Calculated properties

Calculations on the junction between Mg0.375Zn0.625O and Mg0.1875Zn0.8125O grown on GaN(0001) with HSE06 with spin–orbit coupling yield an electron barrier from the first layer into the second of -0.292 eV, a computed first layer's gap of 3.332 eV and a computed second layer's gap of 2.844 eV.